Computed values

- delafossite AgAlO2 in R-3m, at 12 GPa: DFT-PBEsol frequency of the lowest Γ-point optical mode (negative values denote imaginary frequencies) 90.92 cm⁻¹, in-plane (⊥ c) coefficient of linear thermal expansion at 300 K 6.795 10⁻⁶/K, isobaric heat capacity at 300 K 70.60 J/(mol K), entropy at 298.15 K 65.56 J/(mol K)
- BaZn2As2 in P-3m1: DFT-r2SCAN Cv (T = 50 K) 50.5 J/(mol K), Cv (T = 100 K) 93.5 J/(mol K), Cv (T = 200 K) 115.5 J/(mol K), Cv (T = 298 K) 120.5 J/(mol K), Cv (T = 600 K) 123.5 J/(mol K), Cv (T = 1000 K) 124.5 J/(mol K)
- YTiSbO6 in P312: a learned potential, harmonic, at constant volume, without any electrons' part, on a structure that the potential relaxed and DFT didn't lattice specific heat C_v at 298 K (harmonic phonons, ML potential) 163.8 J/(mol K)
- V3SiO in Cmcm: PBEsol+DMFT Sommerfeld parameter γ 12.825 mJ/(mol K²)
- Ag2BeSiSe4 in I-4: r²SCAN+rVV10, harmonic highest lattice vibrational frequency from the r2SCAN meta-GGA 502 cm⁻¹, vibrational contribution to the entropy at 298 K using the r²SCAN functional 284.8 J/(mol K), r²SCAN minimum phonon frequency (negative if imaginary, otherwise set to 0) 0 cm⁻¹, square root of the one-axis MSD of silver atoms at 0 K calculated with the r²SCAN functional 0.0543 angstrom, Ag phonon band center from r2SCAN 75 cm⁻¹, mean force constant of Ag from dispersion-corrected r2SCAN 51 N/m
- YNi2Ge3 in I4/mmm: DFT-r2SCAN energy above the convex hull 12 meV per atom, energy of cohesion 4.76 eV atom⁻¹, D(E_F) 0.48 per eV per atom, bare electronic specific heat coefficient γ 6.84 mJ/(mol K²), ρ 7.18 g/cm3
- Y10RhAl3 in P63/mmc: DFT-r2SCAN energy above the convex hull 2 meV per atom, energy of cohesion 4.47 eV atom⁻¹, D(E_F) 0.89 per eV per atom, bare electronic specific heat coefficient γ 29.4 mJ/(mol K²), ρ 4.61 g/cm3
- PtSiBi in R-3m: r²SCAN+rVV10 energy above the convex hull 59 meV per atom, energy of cohesion 4.89 eV atom⁻¹, D(E_F) 0.31 per eV per atom, bare electronic specific heat coefficient γ 2.19 mJ/(mol K²), ρ 11.16 g/cm3, ΔE_f with SOC -0.377 eV atom⁻¹
- Co4Al5Si3 in P-43m: PBEsol+DMFT Sommerfeld parameter γ 22.91 mJ/(mol K²)
- Fe3Sn2S2 in R-3m: DFT-r2SCAN energy above the convex hull 111 meV per atom, energy of cohesion 3.98 eV atom⁻¹, D(E_F) 0.45 per eV per atom, bare electronic specific heat coefficient γ 7.42 mJ/(mol K²), ρ 6.54 g/cm3, ΔE_f with SOC -0.201 eV atom⁻¹
- Cu6Au2Zn3 in P-1: DFT-r2SCAN energy above the convex hull 92 meV per atom, energy of cohesion 3.17 eV atom⁻¹, D(E_F) 0.34 per eV per atom, bare electronic specific heat coefficient γ 8.8 mJ/(mol K²), ρ 10.8 g/cm3, ΔE_f with SOC -0.030 eV atom⁻¹
- a-(Al2O3)0.351(CaO)0.473(SiO2)0.176: r²SCAN+rVV10 (remark: a learned potential made the glass) phonon entropy S_ph (T = 300 K) 1.96 k_B per atom, zero-point vibrational energy (ZPVE) 83.2 meV per atom